IrMgCsCl6 (No. 149) was studied in HSE06+BSE, where its spectral position of the lowest-energy bright exciton equals 3.120 eV.
Within SevenNet-0 (machine-learned potential), TiNiSb2O8 (No. 65) is found to have a compression modulus of 167 GPa.
Within HSE06, Pt3AgMgSi (No. 160) is found to have a heat of formation of -0.71 eV atom⁻¹.
Within r2SCAN, BiMgF5 (P21/c) is found to have an average electron effective mass of 0.93 m₀.
Within PET-OMat-S (machine-learned potential), ordered Ba0.5Sr0.5Cr2O4 (No. 162) (remark: without LO-TO splitting) is found to have a highest optical phonon frequency at Γ of 562 cm-1.
Within HSE06, the point defect Ga_i in GaMg2PN4 (No. 31) (remark: further charges may be stable) is found to have a (1+/0) level relative to the valence band maximum of 3.99 eV and a (1+/0) level's depth below the conduction band minimum of 0.06 eV.
NiCa2Si2 (No. 12) was studied in r2SCAN, where its interband ε2 at 3 eV equals 8.1 and its interband ε2 at 5 eV equals 6.4.
sillenite-type VBi12O20 was studied in r2SCAN+U, where its oxygen 2p occupation number per atom equals 4.8 and its O 2p-band center vs. EF (occupied states) equals -5.39 eV.